Simulation summary

| compound | space group | lab value | functional | remark | E_form [eV atom⁻¹] |
|---|---|---|---|---|---|
| monoclinic Rb2Ba3I8 (rubidium barium iodide) | C2/m | - | r2SCAN+rVV10 | - | -1.9 |
| ZrPdGe | P-6m2 | - | r2SCAN | - | -0.8 |
| hexagonal intermetallic Mg6AgGa2 | P-62m | - | r2SCAN | - | -0.1 |
| orthorhombic lithium orthothiogermanate (Li4GeS4) | Pnma | - | PBEsol | - | -1.1 |
| B3 beryllium telluride | - | - | PBE0 | - | -0.5 |
| tetragonal silver bismuth sulphide (AgBiS2) | P4mm | AgBiS2 (phase not stated): formation enthalpy -118.6 kJ/mol (298 K, EMF) | RPA@r2SCAN | - | -0.3 |
| monoclinic NiScRhO5 (nickel scandium rhodium oxide) | Cc | - | HSE06 | - | -1.7 |
| monoclinic ordered LaTa0.5Nb0.5O4 | P2 | - | HSE06 | - | -3.4 |
| monoclinic Rb(NH3)2Br | C2/c | - | r2SCAN+rVV10 | - | -0.7 |
| tetragonal intermetallic NbNi3Al2 | P4/mmm | - | r2SCAN | - | -0.5 |
| monoclinic Ba8N2S | C2/m | - | r2SCAN+rVV10 | - | -0.7 |
| Tl2HAsO4 | P1 | - | r2SCAN | - | -1.2 |
| cubic AgAlCr4S8 (silver aluminum chromium sulfide) | F-43m | - | r2SCAN | - | -1.0 |
| CdSn2O3 | P4mm | - | MACE-MPA-0 (machine-learned potential) | doubtful: it includes the strain energy of another functional's geometry | -1.2 |
| trigonal Sr2CN2H2 | P-3m1 | - | PET-OMat-S (machine-learned potential) | - | -0.8 |
| monoclinic intermetallic Ba3PtIn | C2/m | - | r2SCAN | - | -0.6 |